DFT results

[DFT (PBEsol)] PdPt2Te6 (space group No. 148): linear CTE α_avg (300 K) = 10.48 ppm/K, mode-averaged Grüneisen parameter at T = 300 K = 1.176, heat capacity at 300 K under constant pressure = 222.84 J/(mol K), absolute entropy at 298.15 K = 368.55 J/(mol K)
[r2SCAN+U] TbCrO3 (space group No. 62): phonon contribution to the entropy (T = 50 K) = 5.5 J/(mol K), phonon contribution to the entropy (T = 100 K) = 21.0 J/(mol K), phonon contribution to the entropy (T = 200 K) = 58.0 J/(mol K), phonon contribution to the entropy (T = 298 K) = 91.5 J/(mol K), phonon contribution to the entropy (T = 600 K) = 166.5 J/(mol K), phonon contribution to the entropy (T = 1000 K) = 227.0 J/(mol K)
[DFT (r2SCAN)] TbCuSi (space group No. 194): distance to the convex hull = 0.0 meV atom⁻¹, electronic DOS g(E_F) = 0.39 per eV per atom, bare electronic specific heat coefficient γ = 2.73 mJ/(mol K²), ρ = 7.43 g cm⁻³
[r2SCAN+rVV10] Sr2EuS3 (space group P-3m1): distance to the convex hull = 12 meV atom⁻¹, E_coh per atom = 5.06 eV/atom, electronic DOS g(E_F) = 0.19 per eV per atom, bare electronic specific heat coefficient γ = 2.64 mJ/(mol K²), ρ = 4.42 g cm⁻³